DFT results

- a-Ge$_{46}$Te$_{41}$Se$_{13}$: r²SCAN+rVV10 (remark: a learned potential made the glass; this method failed its lab check; its conductivities tend to be low) diffuson thermal conductivity (Allen-Feldman) at 300 K 0.162 W/m-K, thermal diffusivity D at T = 300 K 0.122 mm²/s
- a-SiO$_{2}$-P$_{2}$O$_{5}$ (molar ratio 87:13): r²SCAN+rVV10 (remark: a learned potential made the glass; this method failed its lab check; its conductivities tend to be low) diffuson thermal conductivity (Allen-Feldman) at 300 K 0.873 W/m-K, thermal diffusivity D at T = 300 K 0.506 mm²/s
- a-Si$_{0.83}$N$_{0.1}$H$_{0.07}$ (density 2.191 g/cm³): r²SCAN+rVV10 (remark: a learned potential made the glass; this method failed its lab check; its conductivities tend to be low) diffuson thermal conductivity (Allen-Feldman) at 300 K 0.676 W/m-K, thermal diffusivity D at T = 300 K 0.407 mm²/s
- amorphous Zr90Ba10 oxynitride with 40% N: r²SCAN+rVV10 (remark: a learned potential made the glass; this method failed its lab check; its conductivities tend to be low) diffuson thermal conductivity (Allen-Feldman) at 300 K 0.896 W/m-K, thermal diffusivity D at T = 300 K 0.390 mm²/s
- a-Al$_{0.56}$Hf$_{0.44}$O$_{0.77}$N$_{0.63}$: r²SCAN+rVV10 (remark: a learned potential made the glass; this method failed its lab check; its conductivities tend to be low) diffuson thermal conductivity (Allen-Feldman) at 300 K 0.853 W/m-K, thermal diffusivity D at T = 300 K 0.350 mm²/s
- a-Si$_{0.63}$Y$_{0.25}$Al$_{0.12}$O$_{1.25}$N$_{0.37}$: r²SCAN+rVV10 (remark: a learned potential made the glass; this method failed its lab check; its conductivities tend to be low) diffuson thermal conductivity (Allen-Feldman) at 300 K 0.884 W/m-K, thermal diffusivity D at T = 300 K 0.423 mm²/s
- a-HfO$_{2}$-Sc$_{2}$O$_{3}$-ZrO$_{2}$ (molar ratio 61.7:14.3:24): r²SCAN+rVV10 (remark: a learned potential made the glass; this method failed its lab check; its conductivities tend to be low) diffuson thermal conductivity (Allen-Feldman) at 300 K 0.911 W/m-K, thermal diffusivity D at T = 300 K 0.353 mm²/s
- a-HfO$_{2}$-TiO$_{2}$ (26 mol% TiO$_{2}$, balance HfO$_{2}$): r²SCAN+rVV10 (remark: a learned potential made the glass; this method failed its lab check; its conductivities tend to be low) diffuson thermal conductivity (Allen-Feldman) at 300 K 0.875 W/m-K, thermal diffusivity D at T = 300 K 0.337 mm²/s